Calculated properties

According to r²SCAN+rVV10, hexagonal LaPtAs in P6_3/mmc, #194 (species: As) has a reaction energy ΔE_rxn for loss of As(s) of 1.64 eV per As atom and a first-step mass loss due to As release of 8.0 %.